{"compound": "RbCaBi", "space_group": "P4/nmm", "method": "r2SCAN+rVV10", "principal EFG component V_zz at the Rb site [×10²¹ V/m²]": -0.23, "(V_xx − V_yy)/V_zz at the Rb site": 0.00, "Rb NQCC (absolute value) [MHz]": 0.757, "highest Rb NQR frequency [MHz]": 0.379, "principal EFG component V_zz at the Ca site [×10²¹ V/m²]": 1.40, "(V_xx − V_yy)/V_zz at the Ca site": 0.00}
{"compound": "LiBiSi2O6", "space_group": "R3, #146", "method": "CHGNet 0.3.0 (machine-learned potential)", "remark": "without LO-TO splitting", "highest phonon wavenumber at q = 0 (without LO–TO splitting) [cm^-1]": 835}
{"compound": "YScPdPt", "space_group": "Amm2", "method": "DFT-r2SCAN", "theoretical electronic band gap [eV]": 0.00}
{"compound": "HfO2 with a BiPt metal gate", "method": "r2SCAN with HSE06 band edges", "remark": "a learned potential made the glass; doubtful", "p-type Schottky barrier [eV]": 3.54}